## C20H10CoN12 (P-1)
r2SCAN+rVV10 shifted to the HSE06 gap results
static index of refraction (electronic only): 1.75
clamped-ion dielectric permittivity ε(∞): 3.08
real part of the complex refractive index at 589 nm: 1.79
long-wavelength birefringence: 0.293
double refraction for 589 nm light: 0.312
constringence: 28